| Formula | Space group | Method | Result |
|---|---|---|---|
| CsKTcF6 | P-31c | r2SCAN meta-GGA | nearest-neighbour Tc–F distance 1.95 angstrom; nearest-neighbour K–F distance 2.64 angstrom; nearest-neighbour Cs–F distance 3.01 angstrom |
| intermetallic FeRh2Pt | Pmm2, #25 | r2SCAN meta-GGA | nearest-neighbour Fe–Rh distance 2.63 angstrom; closest Rh–Rh contact distance 2.65 angstrom; nearest-neighbour Fe–Pt distance 2.68 angstrom |
| barium indium phosphide Ba7In2P2 | Cmmm, #65 | r2SCAN meta-GGA | closest In–In contact distance 2.87 angstrom; nearest-neighbour Ba–P distance 3.17 angstrom |
| intermetallic Sc4Ir2Zn | R-3m, #166 | r2SCAN meta-GGA | nearest-neighbour Sc–Ir distance 2.71 angstrom; nearest-neighbour Sc–Zn distance 2.84 angstrom |
| cesium thallium uranium telluride Cs3TlU2Te6 | C2/m, #12 | r2SCAN+rVV10 | nearest-neighbour U–Te distance 3.08 angstrom; nearest-neighbour Tl–Te distance 3.36 angstrom; nearest-neighbour Cs–Te distance 3.66 angstrom |
| hafnium gallium nitride Hf3GaN | Cmcm, #63 | r2SCAN meta-GGA | nearest-neighbour Hf–N distance 2.25 angstrom; nearest-neighbour Hf–Ga distance 2.77 angstrom |
| BaCrCdH6 | P-6m2 | r2SCAN meta-GGA | nearest-neighbour Cr–H distance 1.73 angstrom; nearest-neighbour Cd–H distance 2.02 angstrom; nearest-neighbour Ba–H distance 2.82 angstrom |
| intermetallic HfVMo | Imma, #74 | r2SCAN meta-GGA | closest Mo–Mo contact distance 2.60 angstrom; nearest-neighbour V–Mo distance 2.62 angstrom; nearest-neighbour Hf–Mo distance 3.06 angstrom |
| W2MoTe2Se2S2 | P3m1, #156 | r2SCAN+rVV10 | nearest-neighbour W–S distance 2.44 angstrom; nearest-neighbour Mo–Se distance 2.53 angstrom; nearest-neighbour W–Te distance 2.69 angstrom |
| lithium strontium aluminum fluoride (LiSrAlF6) | P2_1/c, #14 | r2SCAN meta-GGA | nearest-neighbour Al–F distance 1.76 angstrom; nearest-neighbour Li–F distance 1.85 angstrom; nearest-neighbour Sr–F distance 2.38 angstrom |
| Rb2Cu2USe4 | C2/m | r2SCAN+rVV10 | nearest-neighbour Cu–Se distance 2.44 angstrom; nearest-neighbour U–Se distance 2.82 angstrom; nearest-neighbour Rb–Se distance 3.39 angstrom |
| intermetallic Y3InAl | Cmcm, #63 | r2SCAN meta-GGA | nearest-neighbour Y–Al distance 3.20 angstrom; nearest-neighbour Y–In distance 3.21 angstrom |
| VSF3 | P2_1/c, #14 | r2SCAN+U | nearest-neighbour V–F distance 1.80 angstrom; closest S–S contact distance 1.90 angstrom |
| V2SeS3 | Pm | r2SCAN+rVV10 | nearest-neighbour V–S distance 2.32 angstrom; nearest-neighbour V–Se distance 2.50 angstrom |
| strontium copper phosphide Sr3Cu2P4 | C2/m, #12 | r2SCAN meta-GGA | nearest-neighbour Cu–P distance 2.27 angstrom; nearest-neighbour Sr–P distance 3.02 angstrom |
| Tl2InAlS4 | Pmn21 | r2SCAN+rVV10 | nearest-neighbour Al–S distance 2.24 angstrom; nearest-neighbour In–S distance 2.45 angstrom; nearest-neighbour Tl–S distance 2.89 angstrom |
| silver palladium selenide AgPd5Se8 | F-43m, #216 | r2SCAN meta-GGA | nearest-neighbour Pd–Se distance 2.51 angstrom; nearest-neighbour Ag–Se distance 2.56 angstrom |
| intermetallic VNi12Zn3 | P4/mmm, #123 | r2SCAN meta-GGA | closest Ni–Ni contact distance 2.46 angstrom; nearest-neighbour V–Ni distance 2.46 angstrom; nearest-neighbour Ni–Zn distance 2.49 angstrom |
| Ba3YPtRuO9 | C2/m | r2SCAN meta-GGA | nearest-neighbour Ru–O distance 1.91 angstrom; nearest-neighbour Pt–O distance 1.98 angstrom; nearest-neighbour Y–O distance 2.19 angstrom; nearest-neighbour Ba–O distance 2.76 angstrom |
| ordered Ba2.5Sr0.5Au2 | C2/m, #12 | r2SCAN meta-GGA | nearest-neighbour Ba–Au distance 3.22 angstrom; nearest-neighbour Sr–Au distance 3.27 angstrom |
| Mn6Ge2P | P-62m | r2SCAN meta-GGA | nearest-neighbour Mn–P distance 2.31 angstrom; nearest-neighbour Mn–Ge distance 2.46 angstrom |
| intermetallic BaCu2Al2 | I4/mmm, #139 | r2SCAN meta-GGA | nearest-neighbour Cu–Al distance 2.48 angstrom; nearest-neighbour Ba–Cu distance 3.46 angstrom |
| zirconium chromium telluride Zr6CrTe2 | P-62m, #189 | r2SCAN meta-GGA | nearest-neighbour Zr–Cr distance 2.67 angstrom; nearest-neighbour Zr–Te distance 3.00 angstrom |
| ordered Ba0.5Sr1.5Au | C2/m, #12 | r2SCAN meta-GGA | closest Au–Au contact distance 2.98 angstrom; nearest-neighbour Sr–Au distance 3.17 angstrom; nearest-neighbour Ba–Au distance 3.44 angstrom |